First-principles data

[DFT-r2SCAN] CsCmNb2O7 (space group Pmc2_1): net magnetic moment = 0.00 μB per formula unit
[DFT-r2SCAN] Gd3CmZr4O14 (space group R-3m): net magnetic moment = 14 μB per formula unit, magnetisation μ0M = 0.55 T